DFT results

| formula | space group | functional | result |
|---|---|---|---|
| LaPt₄Al₆ | P6̄m2, no. 187 | r²SCAN | ⟨V_Bader⟩(La) 20.8 Å³; ⟨V_Bader⟩(Pt) 31.4 Å³; ⟨V_Bader⟩(Al) 6.8 Å³ |
| CaLa₃Au₄ | I4/mmm, no. 139 | r²SCAN | ⟨V_Bader⟩(Ca) 14.3 Å³; ⟨V_Bader⟩(La) 22.5 Å³; ⟨V_Bader⟩(Au) 31.7 Å³ |
| C₄H₆CdClN₃O₃S | P1̄, no. 2 | r2SCAN+rVV10 | ⟨V_Bader⟩(Cd) 15.0 Å³; ⟨V_Bader⟩(C) 8.3 Å³; ⟨V_Bader⟩(O) 16.4 Å³; ⟨V_Bader⟩(N) 12.2 Å³; ⟨V_Bader⟩(H) 5.2 Å³; ⟨V_Bader⟩(S) 4.9 Å³ |
| BaLa₃In₄ | Pmma, no. 51 | r²SCAN | ⟨V_Bader⟩(Ba) 28.7 Å³; ⟨V_Bader⟩(La) 27.1 Å³; ⟨V_Bader⟩(In) 37.0 Å³ |
| Sr₂PdPtAl₄ | Amm2, no. 38 | r²SCAN | ⟨V_Bader⟩(Sr) 20.5 Å³; ⟨V_Bader⟩(Pd) 34.5 Å³; ⟨V_Bader⟩(Pt) 39.4 Å³; ⟨V_Bader⟩(Al) 16.1 Å³ |
| Gd(HF)(BF₄)₂F | P2₁/m, no. 11 | r²SCAN | ⟨V_Bader⟩(Gd) 13.6 Å³; ⟨V_Bader⟩(B) 1.0 Å³; ⟨V_Bader⟩(H) 0.9 Å³; ⟨V_Bader⟩(F) 14.4 Å³ |
| LuMg₂Cr₃S₈ | R3̄m, no. 166 | r²SCAN | ⟨V_Bader⟩(Lu) 13.2 Å³; ⟨V_Bader⟩(Mg) 6.5 Å³; ⟨V_Bader⟩(Cr) 10.0 Å³; ⟨V_Bader⟩(S) 27.9 Å³ |
| BaSr₂Hf₂O₇ | I4/mmm, no. 139 | r²SCAN | ⟨V_Bader⟩(Ba) 22.1 Å³; ⟨V_Bader⟩(Sr) 17.6 Å³; ⟨V_Bader⟩(Hf) 9.6 Å³; ⟨V_Bader⟩(O) 14.8 Å³ |
| Li₂MnGeCl₆ | R3, no. 146 | r2SCAN+U | ⟨V_Bader⟩(Li) 3.7 Å³; ⟨V_Bader⟩(Mn) 11.5 Å³; ⟨V_Bader⟩(Ge) 16.5 Å³; ⟨V_Bader⟩(Cl) 29.7 Å³ |
| Ni₃Pt₄Sb | I4/mmm, no. 139 | r²SCAN | ⟨V_Bader⟩(Ni) 10.2 Å³; ⟨V_Bader⟩(Pt) 17.0 Å³; ⟨V_Bader⟩(Sb) 15.2 Å³ |
| TaNi2Pd | I4/mmm | r²SCAN | ⟨V_Bader⟩(Ta) 12.8 Å³; ⟨V_Bader⟩(Ni) 12.0 Å³; ⟨V_Bader⟩(Pd) 15.6 Å³ |
| Heusler Ru₂HfSn | - | r²SCAN | ⟨V_Bader⟩(Ru) 18.5 Å³; ⟨V_Bader⟩(Hf) 12.4 Å³; ⟨V_Bader⟩(Sn) 16.2 Å³ |
| CsRbGeTeS2 | C2/m | r2SCAN+rVV10 | ⟨V_Bader⟩(Cs) 41.7 Å³; ⟨V_Bader⟩(Rb) 29.7 Å³; ⟨V_Bader⟩(Ge) 15.4 Å³; ⟨V_Bader⟩(Te) 54.3 Å³; ⟨V_Bader⟩(S) 38.1 Å³ |
| Mg₅Pt₄Ge | P4/mmm, no. 123 | r²SCAN | ⟨V_Bader⟩(Mg) 5.3 Å³; ⟨V_Bader⟩(Pt) 26.8 Å³; ⟨V_Bader⟩(Ge) 26.9 Å³ |
| CuSbSe2 | Pm | r2SCAN+rVV10 | ⟨V_Bader⟩(Cu) 17.3 Å³; ⟨V_Bader⟩(Sb) 24.3 Å³; ⟨V_Bader⟩(Se) 29.3 Å³ |
| Ca₄(CN₂)N₂ | Pnma, no. 62 | r²SCAN | ⟨V_Bader⟩(Ca) 13.4 Å³; ⟨V_Bader⟩(C) 7.3 Å³; ⟨V_Bader⟩(N) 19.9 Å³ |
| BaTaRuAs2 | I-4m2 | r²SCAN | ⟨V_Bader⟩(Ba) 26.1 Å³; ⟨V_Bader⟩(Ta) 15.2 Å³; ⟨V_Bader⟩(Ru) 20.0 Å³; ⟨V_Bader⟩(As) 25.3 Å³ |
| C₈H₁₂O₂S | P2₁, no. 4 | r2SCAN+rVV10 | ⟨V_Bader⟩(C) 9.5 Å³; ⟨V_Bader⟩(H) 6.4 Å³; ⟨V_Bader⟩(O) 18.8 Å³; ⟨V_Bader⟩(S) 6.9 Å³ |
| Sr₅Fe₅O₁₄ | Pmmm, no. 47 | r2SCAN+U | ⟨V_Bader⟩(Sr) 15.4 Å³; ⟨V_Bader⟩(Fe) 7.7 Å³; ⟨V_Bader⟩(O) 12.3 Å³ |
| Cs2UCl4F2 | P-1 | r2SCAN+U | ⟨V_Bader⟩(Cs) 38.4 Å³; ⟨V_Bader⟩(U) 18.6 Å³; ⟨V_Bader⟩(Cl) 34.9 Å³; ⟨V_Bader⟩(F) 19.0 Å³ |
| V₃Rh | Immm, no. 71 | r²SCAN | ⟨V_Bader⟩(V) 11.4 Å³; ⟨V_Bader⟩(Rh) 18.8 Å³ |
| Pd₈Si₂P | C2/m, no. 12 | r²SCAN | ⟨V_Bader⟩(Pd) 15.6 Å³; ⟨V_Bader⟩(Si) 10.1 Å³; ⟨V_Bader⟩(P) 12.9 Å³ |